r2SCAN run on full-Heusler Rh2MnSi finished: largest atomic moment = 3.82 μB, magnetisation = 1.11 T, size of the spin polarisation at Fermi level = 85 %, lead of parallel spins over the best other order = 32 meV per magnetic atom
r2SCAN run on HfMn2Si2 in I4/mmm finished: largest atomic moment = 2.26 μB, magnetisation = 0.71 T, size of the spin polarisation at Fermi level = 10 %, lead of parallel spins over the best other order = 20.8 meV per magnetic atom
r2SCAN run on Mn5AsTe4 in R-3m finished: largest atomic moment = 4.32 μB, magnetisation = 0.21 T, size of the spin polarisation at Fermi level = 81 %, lead of parallel spins over the best other order = -91 meV per magnetic atom
HSE06 run on NiTcO3 in R3c finished: largest atomic moment = 1.67 μB, magnetisation = 0.00 T, lead of parallel spins over the best other order = -92 meV per magnetic atom